When Zr₃Cu₄Si₄ (#71) is calculated with DFT-r2SCAN, the ħω_p (r²SCAN) is 3.46 eV, the ρ(300 K) for 8 nm × 8 nm wire from r2SCAN is 50.9 micro-ohm cm, the phonon-limited resistivity at 77 K from the Ziman formula (r2SCAN) is 7.26 micro-ohm cm, the electron transport lifetime τtr at room temperature (Drude model, r2SCAN) is 8.9 fs, the temperature coefficient of the phonon-limited resistivity at room temperature in r2SCAN is 0.370 % per K and the electrical resistivity anisotropy ratio (max/min) is 1.64.